| compound | space group | theory | result |
|---|---|---|---|
| La2Au6Ge3 | No. 189 | r²SCAN | average La Bader charge 1.70 e; average Au Bader charge -0.64 e; average Ge Bader charge 0.15 e |
| BaCu6Ge2 | No. 123 | r²SCAN | average Ba Bader charge 1.30 e; average Cu Bader charge -0.04 e; average Ge Bader charge -0.53 e |